Simulation summary

crystal; symmetry; functional; remark; result
Ca4BiTe2I; I4/mmm; TPSSh; -; "conventional cell volume 538.0 Å³; number of atoms in the cell 16"
silicon diphosphide; P-3m1; r²SCAN+rVV10; -; conventional cell volume (3 atoms) 45.12 Å³
YPt2Ni; P4/mmm; PET-OMat-S (machine-learned potential); -; "conventional cell volume 66.21 Å³; number of atoms in the cell 4; volume per atom 16.55 Å³"
GaSiO3; I41/a; r²SCANh; -; "conventional cell volume 2517 Å³; number of formula units Z 32"
Ni4As3Bi; Imm2; PET-OMat-S (machine-learned potential); doubtful: it relaxed to a cell whose proportions differ from the given one's by over 8%; "conventional cell volume (Z = 2) 251.4 Å³; volume per atom 15.71 Å³"
WPd3; I4/mmm; r2SCAN meta-GGA; -; conventional cell volume (8 atoms) 118.1 Å³
ScC2; P6/mmm; r2SCAN meta-GGA; -; "conventional cell volume (Z = 1) 25.27 Å³; volume per atom 8.424 Å³"
Au3Zn; Pm-3m; SevenNet-l3i5 (machine-learned potential); -; "conventional cell volume 68.94 Å³; number of atoms in the cell 4"
Sc4P3N; Pm-3m; PET-OMat-S (machine-learned potential); -; conventional cell volume (Z = 1) 137.3 Å³
fluorite-type cobalt disilicide; Fm-3m; DFT-LDA; -; conventional cell volume (Z = 4) 146.7 Å³
BaSc2FeO6; R-3; DFT (PBEsol); -; conventional cell volume (hexagonal axes, Z = 3) 390.2 Å³
SrAgAu2In; I-4m2; r2SCAN meta-GGA; -; conventional cell volume (10 atoms) 237.0 Å³
Rb2CdSeSO6; R-3m; DFT (PBE); -; conventional cell volume (hexagonal axes, Z = 6) 1173 Å³
Ba2CeMoO6; P4/mmm; DFT (PBEsol); -; "conventional cell volume 152.6 Å³; number of atoms in the cell 10; volume per atom 15.26 Å³"
beta-copper(I) tetraiodomercurate(II); -; rMS-RPBEl; -; "conventional cell volume 498.9 Å³; number of atoms in the cell 14; volume per atom 35.63 Å³"
CoPt3Sn2Se12; P2; r²SCAN+rVV10; -; conventional cell volume (Z = 1) 410.2 Å³
Cu5Ga3Al2Se9S; C2; r2SCAN meta-GGA; -; "conventional cell volume 1710 Å³; number of formula units Z 4"
NbIr; P4/mmm; r²SCAN+D4; -; "conventional cell volume 31.46 Å³; number of formula units Z 1"
V3WGe8; Immm; r2SCAN meta-GGA; -; conventional cell volume (Z = 2) 350.9 Å³
Cu3NiSe4; P-43m; r2SCAN meta-GGA; -; "conventional cell volume 159.2 Å³; number of formula units Z 1"
Li4CdN2; R-3m; PET-OMAD-S (machine-learned potential); -; conventional cell volume (hexagonal axes, Z = 3) 227.8 Å³
zinc oxide; -; AM05; -; "conventional cell volume 47.69 Å³; number of formula units Z 2"
barium zirconium selenide; I4/mcm; r²SCAN0; -; "conventional cell volume 561.9 Å³; number of formula units Z 4; volume per atom 28.09 Å³"
Cs2Ge2SiO7; P1; r²SCAN+rVV10; -; "conventional cell volume 219.1 Å³; number of formula units Z 1"